Calculated properties

Q: What does r²SCAN give for Sc3Co2 (C2/m)?
A: The magnetization M is 0.0 μB/atom.

Q: What does r²SCAN give for DyPaNi2B8 (I4/mmm) (remark: 4f moments left out)?
A: The magnetization M is 0.0 μB/atom.

Task: estimate the r²SCAN result for Ta5Fe6Al (Immm).
Answer: magnetization M 0.0 μB/atom

Task: estimate the GGA-PBE result for SrMn2As2 (P-3m1) (remark: in its own antiferromagnetic order).
Answer: magnetization M 0.0 μB/atom

Q: What does r²SCAN give for Sr2ZnO2(SeO4) (I4/mcm)?
A: The magnetization M is 0.0 μB/atom.

Q: What does r²SCAN give for SrTb2Se4 (Pnma) (remark: 4f moments left out)?
A: The magnetization M is 0.0 μB/atom.

Q: What does r²SCAN give for TbB12 (Fm-3m) (remark: 4f moments left out)?
A: The magnetization M is 0.0 μB/atom.

Task: estimate the r²SCAN result for YbSiF7 (P21).
Answer: magnetization M 0.1 μB/atom

Q: What does mBEEF give for cubic Laves phase YCo2 (Fd-3m) (+1.6% biaxial strain in the (111) plane)?
A: The magnetization M is 0.6 μB/atom.
As measured, unstrained YCo2 (amorphous) has a saturation moment per atom of 1.07 μB (approximate, moment per Co atom).

Q: What does r²SCAN give for NbZn2Al (P4/mmm)?
A: The magnetization M is 0.0 μB/atom.

Q: What does r²SCAN give for CrNi14Rh (Amm2)?
A: The magnetization M is 0.8 μB/atom.

Q: What does r2SCAN+rVV10 give for Rb2CdUSe4 (P2/m)?
A: The magnetization M is 0.0 μB/atom.

Task: estimate the r²SCAN result for Ag5Mg3F12 (P-62m).
Answer: magnetization M 0.0 μB/atom

Q: What does HSE give for the (110) surface of barium vanadium sulfide (BaVS3) (C2221) (thickness t = 5.7 Å)?
A: The magnetization M is 0.2 μB/atom.

Q: What does HSEsol give for scandium aluminate (ScAlO3) (R3m)?
A: The magnetization M is 0.0 μB/atom.

Q: What does r²SCAN give for PbDy2O2 (I4/mmm) (remark: 4f moments left out)?
A: The magnetization M is 0.0 μB/atom.